First-principles data

tetragonal Sr2NbVO6 (I4/m) by r2SCAN+U -> m_e* 0.66 m0
anatase titanium dioxide, interstitial Cu diffusion, singly positive by r2SCAN -> migration barrier for 3D diffusion 0.57 eV
triclinic MgHgIn2F10 (P-1) by r2SCAN -> lowest optical-branch frequency at the BZ center (negative for an imaginary mode) -57.45 cm^-1, direction-averaged optical dielectric constant 2.368, directionally averaged long-wavelength refractive index 1.539
tetragonal CdIn2GeAs4 (I-42m) by r2SCAN -> V/N 26.9 A^3/atom
orthorhombic Ra2UO4 (Pbam) by r2SCAN+U -> NN U–O separation 2.18 Å, NN Ra–O separation 2.76 Å
orthorhombic Ti4Co3Zn (Pmmm) by r2SCAN -> Ti 3d PDOS per atom integrated over occupied states 3.0, centre of gravity of the occupied Ti 3d states with respect to the Fermi energy -2.07 eV, Co 3d PDOS per atom integrated over occupied states 7.8, centre of gravity of the occupied Co 3d states with respect to the Fermi energy -2.65 eV, Zn 3d PDOS per atom integrated over occupied states 9.9, centre of gravity of the occupied Zn 3d states with respect to the Fermi energy -7.46 eV
trigonal Zr2VCN2 (P3m1), neutral vacancy on the C sublattice (v_{C}), 24-atom cell by r2SCAN (remark: doubtful: the cells may be in different spin or electronic states, so their differences needn't come from the stated change) -> electronic DOS in a window of about ±0.4 eV centered on the Fermi energy 0.315 states/eV per atom
Rb2NbCl6 (Fm-3m), I substituting for Cl, 1 in 24 by PBEsol -> electronic DOS in a window of about ±0.4 eV centered on the Fermi energy 0.772 states/eV per atom
tetragonal Tl5Br4F (I4/mmm) by r2SCAN+rVV10 -> hull distance 91 meV per atom, cohesive energy of the solid 2.91 eV per atom, density 6.95 g/cc, formation energy per atom including spin-orbit coupling -0.966 eV per atom
monoclinic Mo2TiTe6 (C2/m) by rVV10 -> V/N 27.1 A^3/atom
tetragonal In2AlNP2 (I-4m2), on the lattice of In2AlNAs2 by SCAN+rVV10 -> calculated minimum direct band gap 0.218 eV
orthorhombic K7Au5O2 (Immm) by r2SCAN -> K 3p PDOS per atom integrated over occupied states 6.0, mean energy of the filled potassium 3p states measured from the valence band edge -13.76 eV, Au 5d PDOS per atom integrated over occupied states 9.8, mean energy of the filled gold 5d states measured from the valence band edge -2.68 eV, O 2p PDOS per atom integrated over occupied states 5.2, mean energy of the filled oxygen 2p states measured from the valence band edge -1.69 eV
CePt (Cmcm) by PBE+D3 -> E_form -0.96 eV per atom; vs measured: formation enthalpy = -207.6 kJ/mol, or -1.076 eV/atom (298 K, high temperature calorimetry)
Sn2SeS (Pmc21), temperature: 900, bands: hse06, carriers: holes, doping: 19 by strained cells' stresses (r2SCAN+rVV10) -> longitudinal elastic constant supplied to AMSET 59 GPa
tetragonal SrGaAlTe4 (P4/nbm) by r2SCAN+rVV10 -> electron density-of-states effective mass 0.26 m0, conduction band effective density of states N_c at 300 K 3.4e+18 per cm³, splitting between the lowest and second-lowest conduction bands 1.80 eV, hole effective mass m_p* 0.62 m0, density of states effective mass of holes 1.9 m0, valence band effective density of states N_v at 300 K 6.5e+19 per cm³
monoclinic Pb2YbSbO6 (C2/m) by r2SCAN -> V_zz at the Pb nucleus -5.23 ×10²¹ V/m², Pb-site field-gradient asymmetry parameter 0.55, V_zz at the Sb nucleus -4.00 ×10²¹ V/m², Sb-site field-gradient asymmetry parameter 0.22, Sb NQCC (absolute value) 52.5 MHz, highest ν_NQR(Sb) 15.6 MHz
orthorhombic Zr3HfTi2Pd6 (Cmmm) by LDA -> electronic DOS in a window of about ±0.4 eV centered on the Fermi energy 1.056 states/eV per atom
amorphous As31Ge12Sb9Se48 by r2SCAN with HSE06's shift (remark: a learned potential made the glass) -> real part of the refractive index at 1550 nm 2.992
monoclinic Ag2NiO3 (Cm) by r2SCAN -> E_form -0.50 eV per atom
cubic MgCu5 (F-43m) by HSE06 -> electronic DOS in a window of about ±0.4 eV centered on the Fermi energy 0.257 states/eV per atom
tetragonal indium arsenate (I41/amd), at 600 K by r2SCAN -> 100 × F_cubic/F_harmonic at classical thermal displacements 20, percentage contribution of four-phonon processes to the scattering of heat-carrying phonons 15, coherence contribution to lattice thermal conductivity in percent 19
orthorhombic CaNi5Sb3 (Cmcm) by r2SCAN -> color coordinate L* 77, a* value 1, yellowness (b*) 13, CIELAB chroma C* 13
tetragonal Fe4Pd5(110) (I4/mmm), 11.3 Å film by GAM (remark: doubtful: it includes the strain energy of another functional's geometry) -> surface energy per unit area 1.84 J/m2
tetragonal Mn2Co4Ga2C (I4/mmm) by r2SCAN -> reflectance trough wavelength 740 nm, R at the reflectance dip 46 %
tetragonal barium thioaluminate (I422) by r2SCAN+rVV10 -> average on-site force constant of Ba 65 N/m, average on-site force constant of Al 219 N/m, average on-site force constant of S 143 N/m
TiNb3O6 (R-3), temperature: 300, grain: 50 by Boltzmann equation in PET-MAD, on a structure that the potential relaxed and DFT didn't -> relative coherence contribution to the lattice thermal conductivity at 300 K (BTE, machine-learned potential) 3.97 %, relative weight of the four-phonon channel in the scattering of phonons that carry heat, from MLIP-based Boltzmann transport at 300 K 4.8 %, cutoff MFP giving half of the total lattice thermal conductivity at 300 K by the BTE with a machine-learned force field 72.5 nm, lattice thermal conductivity along the a axis at 300 K from the Boltzmann transport equation with a machine learning interatomic potential 7.16 W/mK, κ_L along b at 300 K (BTE, MLIP) 7.16 W/mK, c-axis κ_lat at 300 K from Boltzmann transport with a machine-learned force field 8.84 W/mK
Sr2Mg2As3 (C2/m) by r2SCAN + SOC (remark: The undoped crystal's own electrons and holes change the coefficient by 10 μV/K or more up to 10¹⁸ per cm³ at 600 K and up to 10¹⁹ at 900 K, and the second set's often at heavier doping and lower temperature too. Those values hang on the gap, and on giving electrons and holes the same relaxation time. r2SCAN usually makes a gap too narrow. HSE06 gives these bands a gap of 1.00 eV) -> S (undoped, τ ∝ 1/DOS, 600 K) 98 μV K⁻¹, S (undoped, τ ∝ 1/DOS, 900 K) 121 μV K⁻¹
monoclinic HfVSi2O7 (C2) by r2SCAN -> lowest optical-branch frequency at the BZ center (negative for an imaginary mode) 140.0 cm^-1
tetragonal tungsten oxytetrabromide (I4), at 600 K by r2SCAN+rVV10 -> lattice contribution to the thermal conductivity 1.3 W/mK, lattice thermal conductivity κ_l in the absence of isotopic disorder 1.3 W/mK, κ_ph with boundary scattering for 100 nm grains 1.2 W/mK, phononic thermal diffusivity 0.83 mm²/s, isochoric volumetric heat capacity 1.54 MJ/(m³ K), anharmonic phonon line width in % of frequency (heat-capacity-weighted average) 5.0
monoclinic CoNi5Si3 (P21/m) by r2SCAN -> total magnetic moment per atom 0.00 μ_B/atom
bixbyite indium oxide, Be at the In position (Be_{In}), site 24d at 0.28 0 0.25, in the growth that favours it most by r2SCAN with HSE06 band edges -> formation energy in the +3 charge state with the Fermi level at the valence band maximum 0.78 eV, formation energy in the +2 charge state with the Fermi level at the valence band maximum 1.23 eV, formation energy in the +1 charge state with the Fermi level at the valence band maximum 2.10 eV, formation energy in the 0 charge state with the Fermi level at the valence band maximum 3.45 eV, formation energy in the -1 charge state with the Fermi level at the valence band maximum 4.82 eV
monoclinic PbCeF6 (P2/c) by r2SCAN -> splitting between the lowest and second-lowest conduction bands 0.00 eV, hole effective mass m_p* 1.4 m0, density of states effective mass of holes 1.6 m0, valence band effective density of states N_v at 300 K 4.9e+19 per cm³, ΔE(VB1–VB2) 0.16 eV